Simulation summary

[PBEsol+SOC] IrNiCu [P3m1] (remark: another spin order may be lower): total spin moment = 0.62 μB/formula unit
[r2SCAN meta-GGA] Hf₅Sn₂ [R3̄m] (remark: the magnetic order is undecided): total spin moment = 0.00 μB/formula unit
[rev-vdW-DF2] FeCoNi4 [Pmm2] (remark: another spin order may be lower): total spin moment = 6.61 μB/formula unit
[r2SCAN meta-GGA] Fe₄NiPt [P3m1]: total spin moment = 13.17 μB/formula unit
[r2SCAN meta-GGA] Ti₅S₈ [C2/m]: total spin moment = 0.00 μB/formula unit
[r2SCAN+rVV10] BaCeAgS₃ [Cmcm]: total spin moment = 0.00 μB/formula unit
[DFT (PBEsol)] Co₂PtCu₂ [R3̄m] (remark: another spin order may be lower): total spin moment = 3.60 μB/formula unit
[DFT (PBEsol)] cubic Laves phase UAl₂ (remark: other calculations of this phase find no net moment): total spin moment = 2.23 μB/formula unit